Computed values

cadmium mercury sulfide (Cd5HgS6) (space group #156) was studied in Stillinger-Weber (force field), where its cell volume V (Z = 1) equals 298.6 Å³.
Within PET-OMat-S (machine-learned potential), hafnium tantalum antimonide (Hf3TaSb4) (space group #146) is found to have a cell volume V (hexagonal axes, 24 atoms) of 521.5 Å³.
Ga4NP2Bi (space group #25) was studied in PBEsol, where its cell volume V equals 160.3 Å³ and its number of formula units Z equals 1.
altaite (PbTe) was studied in LDA, where its cell volume V (Z = 4) equals 259.7 Å³.